Simulation summary

TaRuFe4 in F-43m was studied in DFT (PBEsol), where its unit cell volume equals 287.4 Å³ and its number of atoms in the cell equals 24. Within r2SCAN meta-GGA, Sc3Ga2Al3P8 in Cmm2 is found to have a unit cell volume of 719.6 Å³, a number of formula units Z of 2 and a volume per atom of 22.49 Å³. Within r2SCAN meta-GGA, L10 MnGa in P4/mmm is found to have a conventional cell volume of 28.32 Å³, a number of formula units Z of 1 and a volume per atom of 14.16 Å³. Within DFT (PBEsol), TiAs in P6_3/mmc is found to have a cell volume V (8 atoms) of 134.1 Å³.